DFT results

At the r2SCAN meta-GGA level, a (0001) slab of C14 Laves phase Ni₂U shows a surface energy per unit area of 1.92 J/m2.
At the r2SCAN meta-GGA level, a (0 1 0) slab of orthorhombic PdBa (Cmcm, orthorhombic) shows a surface energy per unit area of 0.33 J/m2.
At the r2SCAN meta-GGA level, the (100) surface of HfMo2 (Fd-3m) (ending in half a plane of Mo over Hf) shows a surface energy per unit area of 2.94 J/m2.
According to r2SCAN+rVV10, a (1 1 3) slab of tetragonal Bi₂PdNd (P4/nmm, tetragonal) has a surface energy per unit area of 0.97 J/m2.
According to r2SCAN meta-GGA, the (100) surface of Ba3Si4 (P42/mnm) (ending in Si over 3 Si, Ba and 4 Ba) has a surface energy per unit area of 0.68 J/m2.
According to r2SCAN meta-GGA, the (101) surface of HfSnO4 (P21212) has a surface energy per unit area of 1.61 J/m2.
At the r2SCAN+rVV10 level, a (101̄4) slab of rhombohedral TlBS₂ (R3̄m, rhombohedral) shows a surface energy per unit area of 0.32 J/m2.
According to r2SCAN meta-GGA, the (110) surface of Na2UO4 (Pbam) (ending in Na over O) has a surface energy per unit area of 0.49 J/m2.
At the MACE-MPA-0 (machine-learned potential) level, the (100) surface of LaIr2B2C (I4/mmm) (7.7 Å film) shows a surface energy per unit area of 1.85 J/m2.
According to r2SCAN meta-GGA, a (011̄8) slab of rhombohedral AlMnO₂ (R3̄m, rhombohedral) has a surface energy per unit area of 1.55 J/m2.
At the r2SCAN meta-GGA level, a (1 1 0) slab of orthorhombic Ag₂SiTe₂Se (Cmc2₁, orthorhombic) shows a surface energy per unit area of 0.20 J/m2.
At the r2SCAN+rVV10 level, a (101̄1) slab of rhombohedral AsTe₃ (R3̄m, rhombohedral) (remark: perhaps lowered by a distortion) shows a surface energy per unit area of 0.26 J/m2.
According to GGA-PBEsol, the (100) surface of TaMo2Si6 (C2/m) (17.8 Å film) has a surface energy per unit area of 2.70 J/m2.
According to SCAN+rVV10, the (100) surface of Y2GaSi2 (Immm) (8.0 Å film) (remark: doubtful: it includes the strain energy of another functional's geometry) has a surface energy per unit area of 1.51 J/m2.
At the r2SCAN+U level, a (1 0 3) slab of tetragonal Fe₂Ba₃O₆ (I4/mmm, tetragonal) (terminated by Ba over O) shows a surface energy per unit area of 0.95 J/m2.
At the r2SCAN meta-GGA level, the (110) surface of NbCoIrZn (F-43m) (ending in NbCoIrZn over NbCoIrZn) shows a surface energy per unit area of 2.37 J/m2.
At the r2SCAN meta-GGA level, a (1 1 0) slab of cubic Al₃MnCa₂ (P4₃32, cubic) shows a surface energy per unit area of 1.09 J/m2.
According to r2SCAN meta-GGA, the (112) surface of Li2Hf2IrPtAlSn (I212121) (remark: may be polar) has a surface energy per unit area of 1.70 J/m2.
According to r2SCAN+rVV10, a (1 1 2) slab of tetragonal Be₂SbI (I4̄2d, tetragonal) has a surface energy per unit area of 0.52 J/m2.
According to r2SCAN meta-GGA, the (001) surface of HoPt (Pnma) has a surface energy per unit area of 1.34 J/m2.
According to HSE12s, a (101̄0) slab of hexagonal SnRhLu (P6̄2m, hexagonal) (slab thickness = 19.5 Å) (remark: doubtful: it includes the strain energy of another functional's geometry) has a surface energy per unit area of 1.48 J/m2.
According to r2SCAN meta-GGA, a (0 0 1) slab of triclinic Mn₆VNb₂ (P1, triclinic) has a surface energy per unit area of 2.21 J/m2.
At the r2SCAN+rVV10 level, the (010) surface of Zn5In4As4Te5 (Imm2) shows a surface energy per unit area of 0.43 J/m2.
According to r2SCAN meta-GGA, the (331) surface of Y4PtZn (F-43m) has a surface energy per unit area of 1.19 J/m2.